Q: What does PBEsol+D3(BJ) give for BaSiS3 [C2/m]?
A: The calculated minimum direct energy gap is 2.985 eV.

Q: What does CAM-B3LYP give for CdBe4S2Se3 [Imm2] (+3% uniaxial strain along [010], other dimensions held)?
A: The calculated minimum direct energy gap is 5.997 eV.